DFT results

r²SCAN predicts that Ca₃Al₂Sn₄ (C2/m, #12) has a cell volume of 486.9 Å³ and a number of atoms in the cell of 18.
r²SCAN gives Sr₂CuO₂Se (P4/mmm, #123) a cell volume (Z = 1) of 106.4 Å³.
r²SCAN+U+rVV10 gives Rb₂TiBr₅ (Pmmm, #47) a volume of the conventional unit cell (Z = 1) of 284.2 Å³.
PET-OMAD-S (machine-learned potential) predicts that LuInSe₂ (Cm, #8) has a cell volume of 209.0 Å³, a number of formula units Z of 2 and a volume per atom of 26.13 Å³.
PBEsol predicts that TaMo2 (Fd-3m) has a volume of the conventional unit cell of 399.1 Å³ and a number of formula units Z of 8.
PET-MAD-S 1.6 (machine-learned potential) predicts that NaZnP (P63mc) has a unit cell volume (6 atoms) of 131.2 Å³.
PET-OMat-S (machine-learned potential) predicts that Ti₃Zr (P-6m2, #187) has a unit cell volume of 75.57 Å³ and a number of atoms in the cell of 4.
r²SCAN predicts that Zr₃ScIn₂Al₂ (I4mm, #107) has a unit cell volume of 329.0 Å³, a number of formula units Z of 2 and a volume per atom of 20.56 Å³.
PBEsol predicts that Bi₂AsSe (C2/m, #12) has a unit cell volume of 214.2 Å³ and a number of atoms in the cell of 8.
LAK gives Pr₂Te₄O₁₁ (C2/c, #15) a cell volume V of 1104 Å³ and a number of formula units Z of 4.
r²SCAN+rVV10 gives Y5CdTe4 (I4/m) a cell volume V (Z = 2) of 581.4 Å³ and a volume per atom of 29.07 Å³.
r²SCAN+rVV10 predicts that Sr2CaSnO (P4/mmm) has a cell volume of 126.6 Å³ and a number of formula units Z of 1.